Calculated properties

compound	symmetry	functional	result
Hf2SrBaO6	Fm-3m	GGA-PBEsol	cell volume 565.7 Å³; number of atoms in the cell 40
TaWO4	Cmmm	GGA-PBEsol	cell volume V (12 atoms) 136.0 Å³; volume per atom 11.33 Å³
Mo2FeMgO8	P1	r2SCAN+U	unit cell volume 132.6 Å³; number of formula units Z 1
RnF3	P21/c	r2SCAN+D3(BJ)	unit cell volume (16 atoms) 303.5 Å³
Al2In3P4As	R3m	PET-MAD-S 1.6 (machine-learned potential)	unit cell volume (hexagonal axes) 722.6 Å³; number of formula units Z 3
La3Sb3V2O14	P1	PBE+U	unit-cell volume 302.1 Å³; number of atoms in the cell 22
InBiTeO6	P312	r²SCAN	conventional cell volume 124.4 Å³; number of atoms in the cell 9; volume per atom 13.82 Å³
BaAl2HfO6	P4/mmm	PW91	unit cell volume (Z = 1) 107.6 Å³
lead metasilicate	Pm-3m	LDA	conventional cell volume (5 atoms) 49.53 Å³
InRuY2	P4/mmm	r²SCAN	volume of the unit cell (4 atoms) 92.72 Å³
AgIn16Ge16Te47	P1	r2SCAN+rVV10	unit cell volume 2529 Å³; number of atoms in the cell 80; volume per atom 31.61 Å³
Pd9Ca2As3	C2/c	r²SCAN	unit cell volume (Z = 4) 940.8 Å³
HgAgLiSiSe4	Pc	PET-MAD-S 1.6 (machine-learned potential)	unit cell volume (16 atoms) 400.4 Å³
Al2B4N5As	Amm2	PET-MAD-S 1.6+D3(BJ) (machine-learned potential)	cell volume V 313.2 Å³; number of atoms in the cell 24
HgMgK2As2	Ibam	HSEsol	unit cell volume 634.6 Å³; number of formula units Z 4; volume per atom 26.44 Å³
VNb3	Fm-3m	PET-OMAD-S (machine-learned potential)	conventional cell volume 263.2 Å³; number of formula units Z 4
SnBi2AgTlSe3S2	R3m	r2SCAN+rVV10	unit cell volume (hexagonal axes) 777.3 Å³; number of atoms in the cell 30
Cd2SeTe	P4/mmm	GGA-PBEsol	unit-cell volume 98.23 Å³; number of formula units Z 1; volume per atom 24.56 Å³
GaIn2Sb3	C2221	MACE-MPA-0 (machine-learned potential)	unit cell volume (Z = 4) 812.0 Å³
lithium orthovanadate	I-42m	PET-OMat-S (machine-learned potential)	conventional cell volume 175.4 Å³; number of atoms in the cell 16; volume per atom 10.96 Å³
Pb3MgS2SeTe	I4mm	GGA-PBEsol	unit cell volume (32 atoms) 866.7 Å³
Pa2PBr2	C2/m	r2SCAN+rVV10	volume of the conventional unit cell (10 atoms) 269.4 Å³
Cd3AsCl2Br	Pm	GGA-PBEsol	volume of the unit cell 229.7 Å³; number of formula units Z 1
TiCdCu2STe3	Cm	LDA	conventional cell volume 397.4 Å³; number of formula units Z 2; volume per atom 24.84 Å³
Fe4PtPdNi2	Pmm2	EAM (force field)	conventional cell volume 96.70 Å³; number of atoms in the cell 8; volume per atom 12.09 Å³
Cu2ScMg	P4/mmm	GGA-PBEsol	unit cell volume 63.86 Å³; number of atoms in the cell 4
CuCrO4	Cmcm	GGA-PBE	cell volume (Z = 4) 299.5 Å³
Pd2SrAs2P2	Immm	r²SCAN	volume of the conventional unit cell (14 atoms) 297.5 Å³
Sn2NiY	Pnma	r²SCAN	volume of the unit cell (Z = 12) 1038 Å³; volume per atom 21.63 Å³
K4Sb3AsO12	R-3m	r²SCAN	volume of the unit cell (hexagonal axes) 828.0 Å³; number of atoms in the cell 60
Sr12Ti8O27	P-1	r2SCAN+U	volume of the unit cell (47 atoms) 627.4 Å³
ordered In0.5Al0.5S	C2/c	GGA-PBEsol	cell volume 372.9 Å³; number of atoms in the cell 16; volume per atom 23.30 Å³